DFT results

| formula | symmetry | system | functional | remark | result |
|---|---|---|---|---|---|
| Pt2MnTa | I4/mmm, #139 | Hf_Ta center, site fraction 1/9 | PBEsol+DMFT | - | largest lasting moment of a d shell in the paramagnet 2.933 μB; largest instantaneous moment of a d shell 3.238 μB |
| CoLi3NaTeO6 | C2, #5 | - | r2SCAN+U shifted to the HSE06 gap | - | refractive index at 589 nm (perpendicular to the ab plane) 1.79; refractive index at 589 nm (along b) 1.84; refractive index at 589 nm (along a) 1.85 |
| ZnCo2Y2 | Immm, #71 | - | HSE06 | - | density of states within about 0.2 eV of the Fermi level 0.408 states/eV per atom |
| BiSbTe3 | P2/m, #10 | Sb_i center, growth conditions giving the lowest defect formation energy | r2SCAN+rVV10 with HSE06 band edges | further charges may be stable | formation energy with Fermi level at valence band top (charge +3) 0.63 eV; formation energy with Fermi level at valence band top (charge +1) 1.65 eV |